Calculated properties

## C24H10F24N10Rh2 (#2)
DFT-HSE06 results
remark: doubtful: it includes the strain energy of another functional's geometry
formation enthalpy: -0.78 eV atom⁻¹

## Zn4STe3 (Amm2)
DFT-r2SCAN results
formation enthalpy: -0.62 eV atom⁻¹